Computed values

Compound  Space group  System  Functional  Result
Zr3HfMg2N6  C2/m  wavelength: 555, thickness: 200  PBEsol  minimum plasma energy over polarizations 4.81 eV; second-largest principal plasma energy ħω_p as a fraction of the largest 0.99; optical transmission window width above the lowest-energy plasmon 0.00 eV; reflectance at 555 nm 14 %; plasmonic FOM (−Re ε/Im ε) at 555 nm 0.00; color coordinate L* 45
YSr3O4  C2/m  -  r²SCAN+rVV10  minimum plasma energy over polarizations 3.70 eV; second-largest principal plasma energy ħω_p as a fraction of the largest 0.93; solar absorptance αs (flat surface) 41 %; light transmittance τv of a layer of thickness 10 nm under daylight illumination 97 %; plasmonic FOM (−Re ε/Im ε) at 633 nm 2.38; reflectance at 633 nm 67 %
AuRb2Cs7O  Cmcm  wavelength: 633, thickness: 10  r2SCAN  minimum plasma energy over polarizations 1.56 eV; second-largest principal plasma energy ħω_p as a fraction of the largest 0.93; optical transmission window width above the lowest-energy plasmon 0.00 eV; reflectance at 633 nm 32 %; plasmonic FOM (−Re ε/Im ε) at 633 nm 0.54; color coordinate L* 50
InAu2Ag2  C2/c  wavelength: 248, thickness: 10  r2SCAN  minimum plasma energy over polarizations 6.53 eV; second-largest principal plasma energy ħω_p as a fraction of the largest 0.90; reflectance at 248 nm 37 %; plasmonic FOM (−Re ε/Im ε) at 248 nm 0.33; color coordinate L* 91; CIE a* 0.00
CaLaSiI3  P-3m1  -  r2SCAN  minimum plasma energy over polarizations 0.00 eV; second-largest principal plasma energy ħω_p as a fraction of the largest 1; solar absorptance αs (flat surface) 72 %; light transmittance τv of a layer of thickness 200 nm under daylight illumination 8 %; plasmonic FOM (−Re ε/Im ε) at 555 nm 0.00; reflectance at 555 nm 14 %
ZnCu2LiTe4  I-42m  -  r²SCAN+rVV10  minimum plasma energy over polarizations 3.46 eV; second-largest principal plasma energy ħω_p as a fraction of the largest 1; solar absorptance αs (flat surface) 47 %; light transmittance τv of a layer of thickness 10 nm under daylight illumination 81 %; plasmonic FOM (−Re ε/Im ε) at 633 nm 0.65; reflectance at 633 nm 40 %
Al3Se4  R-3m  -  r²SCAN+rVV10  minimum plasma energy over polarizations 0.70 eV; second-largest principal plasma energy ħω_p as a fraction of the largest 1; solar absorptance αs (flat surface) 63 %; light transmittance τv of a layer of thickness 10 nm under daylight illumination 88 %; plasmonic FOM (−Re ε/Im ε) at 633 nm 0.00; reflectance at 633 nm 9 %
MgSn2S4  Fd-3m  -  r2SCAN  minimum plasma energy over polarizations 3.24 eV; second-largest principal plasma energy ħω_p as a fraction of the largest 1; solar absorptance αs (flat surface) 67 %; light transmittance τv of a layer of thickness 10 nm under daylight illumination 77 %; plasmonic FOM (−Re ε/Im ε) at 633 nm 0.00; reflectance at 633 nm 20 %